DFT results

BGa3P3Sb in P3m1; r2SCAN; volume per atom 19.9 Å³ per atom
Al3CaPd4 in #166; r2SCAN; unscreened Drude plasma frequency ħω_p 5.82 eV; lowest of the three principal unscreened plasma energies 4.95 eV; lowest plasmon excitation energy 14.43 eV; plasmonic quality factor −ε1/ε2 at 633 nm 0.75; total solar absorptance of an opaque surface 30 %; daylight transmittance of a 10 nm film 39 %
RbLiBa2I6 in R3; r2SCAN+rVV10; formation energy -1.78 eV atom⁻¹
Cu2TiSe3 in C2/m; r2SCAN; specific heat at constant volume at 298 K 0.343 J/(g K)
LiPd2Sc in #123; r2SCAN; width of the energy range where the principal components of Re ε differ in sign 0.00 eV; average interband contribution to Im(ε) in the 800–2500 nm range 33
a-Ga2O3, N interstitial, averaged over sites; HSE06 (remark: this method missed its lab check; a learned potential made the glass); Et − EV, vertical transition 0 → +1 0.18 eV; vertical transition level (0 → +1), depth below the conduction band minimum 3.57 eV; Et − EV, vertical transition -1 → 0 0.84 eV; vertical transition level (-1 → 0), depth below the conduction band minimum 2.91 eV; Et − EV, vertical transition -3 → -2 1.11 eV; vertical transition level (-3 → -2), depth below the conduction band minimum 2.64 eV
I6MoTl2 in #148; HSE06; calculated spin-resolved band gap (one channel) 2.61 eV
AsBaFZn (101) in #129, outermost layer As, subsurface ZnF, from the bulk band edges; r2SCAN; surface electron affinity χ 3.61 eV
NaDy2TaO6 in R3, gap: G0W0; derived from HSE06, and from the Bethe-Salpeter equation (on r2SCAN's bands, from G0W0's gap), with any spin-orbit correction; E_opt (lowest bright exciton, with any SOC correction) 5.39 eV
C2SiTa4 in #63; r2SCAN; R at λ = 450 nm 51 %; R at λ = 550 nm 56 %; R at λ = 633 nm 56 %; R at λ = 650 nm 56 %
B6Nb2Ti3 in #65; r2SCAN; nearest-neighbour B–B distance 1.75 Å; nearest-neighbour Ti–B distance 2.33 Å; nearest-neighbour Nb–B distance 2.38 Å
tetragonal iridium oxide (110)/orthorhombic Ag2BaSnS4(001) interface; r2SCAN+rVV10; shortest interatomic distance across the interface 1.68 Å; interface dipole potential 1.13 eV
Fe5Si2Ge in I4/mmm; PBEsol+DMFT; largest long-lived d-shell local moment in the paramagnetic state 2.259 Bohr magnetons; max. d-shell μ_inst 2.537 Bohr magnetons
Br6Cu2Ti in #148; rVV10; volume per atom 26.0 Å³ per atom
BaFS2Sc in #123, electrons; HSE06+SOC; S (900 K, doping 1e+18 cm⁻³) -571 μV/K; S (900 K, doping 1e+19 cm⁻³) -374 μV/K; S (900 K, doping 1e+20 cm⁻³) -190 μV/K; S (900 K, doping 1e+21 cm⁻³) -63 μV/K
Ag(BF4)3 in R3c; r2SCAN; effective mass of conduction electrons within the a–b plane 9.7 m_e; electron effective mass along [001] 7.0 m_e
Ag5AmBa2S6 in #12; r2SCAN; DOS(EF) (with SOC) 0.18 per eV per atom
Sb2Si3O9 in P63/m, at 300 K; r2SCAN+rVV10; median mean free path of heat-carrying phonons 40 nm; median heat-carrier speed 2.7 km s⁻¹; median lifetime of heat-carrying phonons 11 ps
Bi2Pd2Sr in #11; phonons alone in r2SCAN, at 300 K; electron λ_mfp (300 K, r2SCAN) 5.5 nm
F6KPu in #163; HSE06; calculated band-gap energy 3.84 eV
cubic perovskite CaNbO3 in #221; r2SCAN-L; volume per atom 12.8 Å³ per atom
Ba2O7V2 in #2, for T = 600 K; r2SCAN; median mean free path of heat-carrying phonons 5.1 nm; median heat-carrier speed 1.9 km s⁻¹; median lifetime of heat-carrying phonons 2.1 ps
BiLaO4 in #15, Bi-site Fe, in equilibrium with the competing phases the host would decompose into; r2SCAN with HSE06 band edges (remark: further charges may be stable); defect formation energy ΔHD,q (q = +1, EF = EV) 0.05 eV; defect formation energy ΔHD,q (q = 0, EF = EV) 1.48 eV; defect formation energy ΔHD,q (q = -1, EF = EV) 3.77 eV; defect formation energy ΔHD,q (q = -2, EF = EV) 6.19 eV
BaBiO6Sb in #163, Sb-site Si; r2SCAN with HSE06 band edges (remark: further charges may be stable); unpaired-spin count for q = +1 2; unpaired-spin count for q = 0 1; unpaired-spin count for q = -1 0.00